First-principles data

crystal & space group & method & result \\
\hline
α-lithium nitride & - & r2SCAN+rVV10 & unit-cell volume 43.53 Å³; number of atoms in the cell 4 \\
Cs$_{2}$AuOH & P2$_{1}$/m & r2SCAN+rVV10 & unit-cell volume (Z = 2) 286.7 Å³; volume per atom 28.67 Å³ \\
MgGa$_{2}$SnAs$_{4}$ & I$\bar{4}$2m & HSEsol & cell volume V 393.0 Å³; number of formula units Z 2 \\
La$_{2}$Pd$_{2}$Sn & P4/mbm & DFT (PBEsol) & volume of the conventional unit cell 238.0 Å³; number of formula units Z 2 \\
Pd$_{3}$In & Fmmm & LAK & conventional cell volume (16 atoms) 278.6 Å³ \\
Mg$_{2}$LaZn$_{3}$ & P6/mmm & DFT (LDA) & unit cell volume (Z = 1) 114.0 Å³ \\
Ga$_{2}$AlB$_{2}$N$_{5}$ & R3m & SCAN & unit-cell volume (hexagonal axes, 30 atoms) 269.7 Å³; volume per atom 8.989 Å³ \\
Ruddlesden–Popper K$_{2}$SrTa$_{2}$O$_{7}$ & - & r2SCAN+SOC & volume of the conventional unit cell (24 atoms) 344.4 Å³ \\
YPd5In2 & I4/mmm & DFT (r2SCAN) & volume of the unit cell (Z = 2) 277.9 Å³; volume per atom 17.37 Å³ \\
VMnAl$_{2}$ & Imm2 & HISS & unit cell volume 99.62 Å³; number of formula units Z 2 \\
SrYGa$_{4}$ & I$\bar{4}$m2 & OFR2 & volume of the unit cell 265.8 Å³; number of formula units Z 2; volume per atom 22.15 Å³ \\
NbRh & Pm-3m & MS2 & unit cell volume (Z = 1) 31.84 Å³; volume per atom 15.92 Å³ \\
rocksalt rubidium bromide & - & DFT (PBE) & cell volume 345.7 Å³; number of atoms in the cell 8; volume per atom 43.21 Å³ \\
Cu$_{6}$AsPO$_{8}$ & P23 & DFT (PBEsol) & cell volume V (Z = 1) 174.7 Å³ \\
Pd$_{9}$S$_{8}$ & Fm$\bar{3}$m & DFT (LDA) & unit cell volume 1193 Å³; number of formula units Z 4 \\
RbK(IO3)2 & Pm, no. 6 & DFT (r2SCAN) & cell volume V (10 atoms) 182.9 Å³ \\
KNaMg2As2 & P4mm & hybrid DFT (HSE06) & unit cell volume 151.0 Å³; number of atoms in the cell 6 \\
Sr$_{2}$Sc$_{2}$Bi$_{2}$P & I4/mmm & r2SCAN+rVV10 & cell volume V 418.2 Å³; number of atoms in the cell 14 \\
CaSn2Te3 & P-3m1 & TM & conventional cell volume (6 atoms) 190.3 Å³ \\
ScAuGa & P$\bar{6}$2m & optPBE-vdW & unit cell volume 168.7 Å³; number of formula units Z 3 \\
hexabromodisilane & C2/m & r2SCAN+D3(BJ) & conventional cell volume (Z = 4) 536.6 Å³ \\
Co$_{3}$Ga$_{2}$Ge$_{2}$ & Cmmm & DFT (r2SCAN) & cell volume 180.7 Å³; number of formula units Z 2 \\
scheelite-type yttrium orthovanadate & - & PET-OMAD-S (machine-learned potential) & unit-cell volume (Z = 4) 278.4 Å³ \\
La3Al2Ge2 & Immm & DFT (r2SCAN) & cell volume (14 atoms) 367.1 Å³ \\
GaSi$_{4}$Te & R3m & r2SCAN+D4 & unit cell volume (hexagonal axes, 36 atoms) 837.0 Å³ \\
CoPd$_{2}$Cu$_{4}$ & R3m & MACE-MPA-0 (machine-learned potential) & conventional cell volume (hexagonal axes, Z = 3) 274.2 Å³ \\
tetragonal germanium disulfide & I$\bar{4}$2d & vdW-DF-cx & volume of the conventional unit cell 271.5 Å³; number of atoms in the cell 12; volume per atom 22.62 Å³ \\
YScAl$_{2}$O$_{6}$ & P2$_{1}$/c & DFT (PBEsol) & cell volume 226.2 Å³; number of atoms in the cell 20 \\
Cr$_{3}$Sb$_{5}$O$_{16}$ & C2/c & r2SCAN+U & cell volume (96 atoms) 1086 Å³ \\
CaSc2O4 & Cmce & hybrid DFT (HSE06) & cell volume (Z = 4) 404.3 Å³ \\
HgZnSe2 & R3m & r2SCAN0 & unit cell volume (hexagonal axes) 616.3 Å³; number of atoms in the cell 24; volume per atom 25.68 Å³ \\
Ti2TaMoRu4 & P4/mmm & PET-OMat-S (machine-learned potential) & unit cell volume 120.7 Å³; number of formula units Z 1; volume per atom 15.09 Å³ \\